2H-silver; r²SCAN; volume of the unit cell (2 atoms): 34.74 Å³
InZn<sub>2</sub>Au<sub>2</sub> (No. 127); r2SCAN+SOC; unit cell volume: 178.5 Å³; number of formula units Z: 2
TlGeBiI<sub>6</sub> (No. 149); HSE06; unit cell volume (Z = 1): 408.9 Å³
Sn<sub>2</sub>Te<sub>3</sub> (No. 62); r²SCAN; volume of the unit cell: 683.8 Å³; number of atoms in the cell: 20